First-principles data

formula  symmetry  functional  remark  result
Ba2TeSe2  I4/mmm, tetragonal  r2SCAN+rVV10  -  m* of holes parallel to the (001) plane 0.52 m0; hole effective mass along the c axis 2.1 m0
Cm4SiS3  I4/mmm, tetragonal  r²SCAN  -  curium 6d projected DOS at the Fermi energy per eV per curium atom 0.45; curium 5f projected DOS at the Fermi energy per eV per curium atom 0.18; Fermi-level DOS projected onto Si 3p orbitals (per eV per Si atom) 0.21; Fermi-level DOS projected onto S 3p orbitals (per eV per S atom) 0.044
Si0.93Al0.07O0.09N1.25 glass  -  r2SCAN+rVV10  a learned potential made the glass; this method failed its lab check; its conductivities tend to be low  kAF (T = 600 K) 1.85 W/m·K
Na2ZrS3  C2/m, monoclinic  r2SCAN shifted to the HSE06 gap  -  long-wavelength index of refraction 2.39; ε_inf 5.72; real part of the complex refractive index at 589 nm 2.59; long-wavelength Δn 0.141; refractive-index anisotropy at 589 nm 0.208; Abbe value 8.0
zuktamrurite (FeP2)  -  r²SCAN  -  a-axis electron effective mass 0.88 m0; me* along c 1.1 m0; conduction-band effective mass along b 2.6 m0
NiAs-type TiSe  -  r²SCAN  has imaginary modes  largest imaginary phonon frequency -48 1/cm; phonon cut-off frequency ν_max 287 1/cm
Li2Pt3B (310)  P4332, cubic  r²SCAN  perhaps lowered by a distortion  surface formation energy 1.42 J/m²
Tl2BiCuCl6  I4mm, tetragonal  r2SCAN+rVV10 shifted to the HSE06 gap  -  calculated E_onset − Eg 0.97 eV; direct absorption onset at α = 10 μm⁻¹ 3.08 eV; direct optical absorption coefficient α at λ = 589 nm 0.00 per μm; theoretical maximum power conversion efficiency of a 0.5 μm thick solar cell from direct absorption 2.7 %
Hf2C  Fd-3m  PBEsol + spin-orbit coupling  -  λ 0.16; Σλ_ν/λ for the three lowest phonon branches (ν = 1–3) 16 %; SC transition temperature (Tc) 0.00 K; Tc (anisotropic) 0.00 K; phonon-enhanced Sommerfeld coefficient 2.6 mJ/(K² mol of formula units); N_↑(EF) + N_↓(EF) 0.32 per eV per atom
CaCrO4  I41/amd, tetragonal  r2SCAN+rVV10  -  net magnetic moment μ 0.00 μ_B/atom
Gd2W3O12  Ia-3d, cubic  r²SCAN  the magnetic order is undecided  maximum on-site magnetic moment 6.86 μB; saturation magnetic polarisation Js 0.00 T; ferromagnetic stabilization energy relative to the lowest competing magnetic order 0.0 meV per magnetic atom
PtSiS (100)  P213, cubic  r2SCAN+D4  -  surface formation energy 1.47 J/m²
Pd4Pt3Ga  C2/m, monoclinic  r²SCAN  -  volume-normalized absorption cross section of a small nanosphere in water (400–700 nm) 15 μm²/μm³; volume-normalized absorption cross section of a small nanosphere in water (700–1350 nm) 3.2 μm²/μm³
Li2PdPt  P-6m2, hexagonal  r²SCAN  -  formation energy per atom -0.53 eV atom⁻¹
RhAl3  Cmcm, orthorhombic  WC  -  average DOS within approximately ±0.2 eV of the Fermi level 0.257 states/eV per atom
YZn3N3  P63/mmc, hexagonal  r2SCAN + spin-orbit coupling  The undoped crystal's own electrons and holes change the coefficient by 10 μV/K or more up to 10¹⁸ per cm³ at 900 K, and the second set's often at heavier doping and lower temperature too. Those values hang on the gap, and on giving electrons and holes the same relaxation time. r2SCAN usually makes a gap too narrow. HSE06 gives these bands a gap of 1.84 eV  undoped thermopower at 600 K with ∇T along a -431 μV/K; undoped thermopower at 900 K with ∇T along a -259 μV/K; c-axis Seebeck coefficient αc (undoped, T = 600 K) -801 μV/K; c-axis Seebeck coefficient αc (undoped, T = 900 K) -574 μV/K